Computed values

leonardsenite (MgAlF5·2H2O)
functional: r²SCAN
distance between the nearest oxygen and hydrogen atoms: 0.97 Å
distance between the nearest aluminum and fluorine atoms: 1.80 Å
distance between the nearest magnesium and fluorine atoms: 1.99 Å